Task: estimate the r²SCAN result for Zr5TaSi4 in P4/m.
Answer: permittivity at 633 nm (ε1) 2.8 and permittivity at 633 nm (ε2) 19

Q: What does r²SCAN give for hexagonal TlZnLa in P6_3/mmc?
A: The permittivity at 633 nm (ε1) is -1.7 and the permittivity at 633 nm (ε2) is 18.

Task: estimate the r²SCAN result for cubic GaCoSc2 in Fm-3m.
Answer: permittivity at 633 nm (ε1) 8.6 and permittivity at 633 nm (ε2) 21

Task: estimate the r²SCAN result for tetragonal GaCoMo in I4mm.
Answer: permittivity at 633 nm (ε1) 5.1 and permittivity at 633 nm (ε2) 31